DFT results

[DFT (r2SCAN)] La₂CoAgGa in #11: C44 = 17.6 GPa, C55 = 12.9 GPa, C66 = 21.6 GPa, C15 = 7.3 GPa, C25 = 9.1 GPa, C35 = 12.6 GPa
[rVV10] C₁₀H₁₀O₄Se₂ in #2, at the lattice parameters of C₁₀H₁₀O₄S₂ (remark: doubtful: the cell isn't fully relaxed): computed smallest direct gap = 2.650 eV
[DFT (r2SCAN)] Co₄FeNi₃ in #229: E_form = 0.04 eV per atom
[HSE03] Pd₂AuAl in #123: volume per atom = 15.2 Å³/atom
[DFT (r2SCAN)] YPd₃Au₄ in #139: imaginary part of the interband dielectric function at 3 eV = 13, imaginary part of the interband dielectric function at 5 eV = 6.2
[DFT (r2SCAN)] Hf₃RhAu₂Al₃ in #189, (10-10) facet, 11.5 Å thick layer: workfunction = 3.70 eV
[DFT (r2SCAN)] NbRhPt₃ in #63: plasma energy ħω_p = 3.40 eV, √⟨v_F²⟩ = 2.76 ×10⁵ m/s, λ × ρ0 = 13.5 ×10⁻¹⁶ Ω m², minimum plasma frequency = 2.94 eV, largest principal plasma frequency = 3.63 eV, product of bulk resistivity and mean free path (ρ0λ) along the optimal axis = 11.9 ×10⁻¹⁶ Ω m²
[r2SCAN+rVV10] Rb₂SrUSe₄ in #10: VBM offset between the two spin channels = 1.04 eV, absolute difference between majority- and minority-spin CBM energies = 0.97 eV
[DFT (r2SCAN)] Sc4Sb3Se in Cmmm, +1% biaxial strain in the (001) plane, other dimensions held: mean nearest-neighbor separation = 2.898 Å, smallest first-neighbour distance of selenium = 2.880 Å, longest Se bond length in the first coordination shell = 2.888 Å
[DFT (r2SCAN)] NiPt₂Ag in #160: electronic density of states N(EF) with SO coupling = 0.71 per eV per atom
[DFT (LDA)] In₂Br₅Cl in #1 (remark: doubtful): direction-averaged hole mass mh (harmonic mean) = 1.800 mₑ
[DFT (r2SCAN)] NiGeO₃ in #148, start: r²SCAN: Eg (r2SCAN starting point of G0W0) = 2.89 eV
[DFT (r2SCAN)] L12 VPt₃, Hf-on-Pt substitution (Hf(Pt)), 1 out of 24: substitution energy E_sub = -1.29 eV
[r2SCAN+rVV10] V₂MoRu in #225: E_form = -0.31 eV per atom
[the study of a defect (r2SCAN, against HSE06's band edges)] alpha-strontium metasilicate in #15, Co at an interstitial site (Coᵢ): E_form (mid-gap Fermi level, growth conditions favoring the defect) = 2.33 eV, energy to form the interstitial from its elemental reservoir at a mid-gap Fermi level = 2.33 eV
[r2SCAN with HSE06 band edges] BaZn2(PO4)2 in P21/c, interstitial O: N_unpaired (q = +1) = 1, N_unpaired (q = 0) = 0.00, N_unpaired (q = -1) = 1, N_unpaired (q = -2) = 0.00
[r2SCAN+SOC] Rb₂BaFeO₄ in #82: μ_orb of O (spins ∥ [0 −0.02 1]) = 0.003 Bohr magnetons
[HSE06+SOC] hafnium silicon selenide (HfSiSe) in #129, hole carriers: Seebeck coefficient at 600 K and a carrier concentration of 1e+20 cm⁻³ = -5 μV K⁻¹
[DFT (r2SCAN)] LaPuCd2Sb2O2 in P4mm: computed band-gap energy = 0.26 eV
[DFT (r2SCAN)] Sr₃FeVReO₉ in #156: shear modulus μ = 97 GPa, Young's modulus E = 245 GPa
[DFT (r2SCAN)] KBeTiS₃ in #63: volume per atom = 20.2 Å³/atom
[HSE06+SOC] InGeSe₃ in #162, electron transport: Seebeck coefficient at 900 K and a carrier concentration of 1e+18 cm⁻³ = -393 μV K⁻¹, Seebeck coefficient at 900 K and a carrier concentration of 1e+19 cm⁻³ = -206 μV K⁻¹, Seebeck coefficient at 900 K and a carrier concentration of 1e+20 cm⁻³ = -82 μV K⁻¹
[r2SCAN+rVV10] Al₄C₃(0001) (R-3m)/MgPSe₃(0001) (R-3): interfacial work of separation = 0.371 J m⁻², d_min (film–substrate) = 3.23 Å, interfacial dipole shift = -0.440 eV
[r2SCAN+rVV10] Rb₂CdSnSe₄ in #121, tin-119 Mössbauer spectra: Sn IS vs. CaSnO₃ or SnO₂ = 1.55 mm/s, Sn quadrupole splitting = 0.25 mm/s, EFG tensor eigenvalue Vzz for Sn = -2.99 ×10²¹ V/m², η of the EFG at Sn = 0.00
[DFT (r2SCAN)] AgMnOS in #129: EFG tensor eigenvalue Vzz for O = -2.13 ×10²¹ V/m², η of the EFG at O = 0.00, absolute value of eQV_zz/h at the oxygen nucleus = 1.32 MHz, highest zero-field quadrupole resonance frequency of the O nuclei = 0.396 MHz, EFG tensor eigenvalue Vzz for S = -6.50 ×10²¹ V/m², η of the EFG at S = 0.00
[DFT (r2SCAN)] Mg3NiPd2In3 in P-62m: Re(ε) at 633 nm = -13, imaginary permittivity ε″ at 633 nm = 15
[hybrid DFT (HSE06)] In₆PAs₅ in #21: computed smallest direct gap = 0.523 eV
[r2SCAN with hybrid band edges] a-Hf₀.₉Sr₀.₁O₁.₁₆N₀.₅/GaN gate stack (remark: a learned potential made the glass): ΔEv (GaN relative to Hf₀.₉Sr₀.₁O₁.₁₆N₀.₅) = -0.218 eV
[DFT (r2SCAN)] YₓIn₁₋ₓTaO₄ (x = 0.9) in #13, random solid solution: ΔE_mix = 7.9 meV atom⁻¹, interaction parameter of mixing Ω_mix = 0.527 eV per shared site, density ρ = 7.56 g/cm³, relative excess volume V^E/V_Vegard = 0.5 %
[PET-OMat-S (machine-learned potential)] Zr₂TiFe₃ in #166: c44 = 30.41 GPa, νH = 0.336, longitudinal acoustic velocity (polycrystalline average) = 5.075 km s⁻¹, transverse sound velocity vt of the polycrystalline aggregate = 2.521 km s⁻¹, Debye temperature derived from elastic moduli = 339.5 K
[DFT (r2SCAN)] Cu₂W₂O₇ in #14: density ρ = 6.76 g/cm³, energy relative to competing phases = 79 meV atom⁻¹, cohesion energy = 5.71 eV per atom
[r2SCAN+rVV10] Zr₄SnSe₈ in #166: distance between the nearest zirconium and selenium atoms = 2.69 Å, distance between the nearest tin and selenium atoms = 2.88 Å